Simulation summary

## Hg2WO4 (C2/c, No. 15)
r2SCAN results
elastic constant (C11): 102 GPa
elastic constant (C12): 39.5 GPa
elastic constant (C13): 92.3 GPa
elastic constant (C22): 62.3 GPa
elastic constant (C23): 53.5 GPa
elastic constant (C33): 179 GPa

## Au2In3Ga (P-4m2, No. 115)
r2SCAN results
elastic constant (C11): 104 GPa
elastic constant (C12): 54.6 GPa
elastic constant (C13): 59.3 GPa
elastic constant (C33): 93.9 GPa
elastic constant (C44): 22.0 GPa
elastic constant (C66): 17.2 GPa

## I2O5 (P21/c, No. 14)
r2SCAN results
elastic constant (C11): 60.9 GPa
elastic constant (C12): 20.8 GPa
elastic constant (C13): 14.4 GPa
elastic constant (C22): 45.5 GPa
elastic constant (C23): 10.5 GPa
elastic constant (C33): 36.7 GPa

## Mg2Nb2Ir3 (R-3m, No. 166)
r2SCAN results
elastic constant (C11): 285 GPa
elastic constant (C12): 129 GPa
elastic constant (C13): 94.3 GPa
elastic constant (C33): 180 GPa
elastic constant (C44): 64.4 GPa
elastic constant (C14): 16.1 GPa

## BaYBO4 (P21/m)
r2SCAN results
elastic constant (C11): 122 GPa
elastic constant (C12): 47.7 GPa
elastic constant (C13): 53.5 GPa
elastic constant (C22): 159 GPa
elastic constant (C23): 77.5 GPa
elastic constant (C33): 223 GPa

## Ca2Rh4GeSb3 (P-4m2, No. 115)
r2SCAN results
elastic constant (C11): 145 GPa
elastic constant (C12): 83.4 GPa
elastic constant (C13): 99.5 GPa
elastic constant (C33): 174 GPa
elastic constant (C44): 38.1 GPa
elastic constant (C66): 35.6 GPa

## MnCo10B3 (Fm-3m, No. 225)
r2SCAN results
elastic constant (C11): 313 GPa
elastic constant (C12): 153 GPa
elastic constant (C44): 105 GPa

## Ca2Pd3Sn (R-3m, No. 166)
r2SCAN results
elastic constant (C11): 144 GPa
elastic constant (C12): 50.2 GPa
elastic constant (C13): 67.3 GPa
elastic constant (C33): 176 GPa
elastic constant (C44): 25.3 GPa
elastic constant (C14): 8.0 GPa

## cerussite (PbCO3)
r2SCAN results
elastic constant (C44): 24.2 GPa
elastic constant (C55): 27.8 GPa
elastic constant (C66): 19.1 GPa

## Ca2IrB10 (Pbam, No. 55)
r2SCAN results
elastic constant (C11): 320 GPa
elastic constant (C12): 143 GPa
elastic constant (C13): 61.9 GPa
elastic constant (C22): 337 GPa
elastic constant (C23): 49.1 GPa
elastic constant (C33): 392 GPa

## PtGeSb (P21/c, No. 14)
r2SCAN results
elastic constant (C46): -24.6 GPa

## GeSb (C2/m)
r2SCAN+rVV10 results
elastic constant (C11): 43.5 GPa
elastic constant (C12): 36.7 GPa
elastic constant (C13): 8.9 GPa
elastic constant (C22): 105 GPa
elastic constant (C23): 11.9 GPa
elastic constant (C33): 95.8 GPa